When a neutral Ag vacancy in monoclinic AgKCl3 in C2/c (30 atoms/cell) is calculated with HSE06, the computed largest spacing between adjacent energy levels near the Fermi level is 3.550 eV and the computed ε(lowest unoccupied) − ε(highest occupied) is 0.000 eV. We ran r²SCAN on monoclinic Sn2AuPtLa in P21/m and found that its formation energy per atom is -0.87 eV/atom. We ran r²SCAN on tetragonal Zn2Au4Mg in I4/mmm and found that its Drude plasma frequency is 6.87 eV, its r.m.s. Fermi speed is 11.2 ×10⁵ m/s, its ρ·λ is 12.6 ×10⁻¹⁶ Ω m², its lowest Drude plasma frequency is 6.08 eV, its highest plasma frequency ω_p in any direction is 7.24 eV and its figure of merit ρλ along the optimal transport axis is 11.9 ×10⁻¹⁶ Ω m². We ran r2SCAN+rVV10 with HSE06 band edges on an interstitial H atom in tetragonal ordered Cd0.5Zn0.5Se in I-42d (under the most favorable growth conditions for the defect) and found that its formation energy E_f of the defect with charge +1 for a Fermi level at the top of the valence band is 0.75 eV and its formation energy E_f of the defect with charge -1 for a Fermi level at the top of the valence band is 3.78 eV.